Simulation summary

When Y2NiAl7 [I4_1md, #109] is calculated with DFT (r2SCAN), the distance to the convex hull is 76 meV per atom, the cohesive energy (E_coh) is 4.27 eV atom⁻¹, the total density of states (TDOS) at E_F is 0.23 per eV per atom, the band-structure Sommerfeld coefficient γ_band is 5.3 mJ/(mol K²) and the mass density is 3.79 g/cc.

We ran DFT (r2SCAN) on CaHg2 [P6/mmm, #191] and found that its equilibrium volume at 300 K is 25.87 Å3/atom, its ρ(300 K) is 9.44 g/cc, its static-lattice bulk modulus is 42 GPa, its bulk modulus at 0 K is 41 GPa, its bulk modulus at 300 K is 37 GPa and its Cp at 300 K is 78.6 J/(mol K).

We ran PBEsol+DMFT on Mn2GeAl [P4/mmm, #123] and found that its γ_el is 35.812 mJ/(mol K²).

We ran DFT (r2SCAN) on La2Au3ZnGa4 [P-4m2, #115] and found that its distance to the convex hull is 0.0 meV per atom, its cohesive energy (E_coh) is 3.82 eV atom⁻¹, its total density of states (TDOS) at E_F is 0.41 per eV per atom, its band-structure Sommerfeld coefficient γ_band is 9.6 mJ/(mol K²), its mass density is 9.81 g/cc and its formation energy E_f calculated with spin–orbit coupling (SOC) is -0.752 eV atom⁻¹.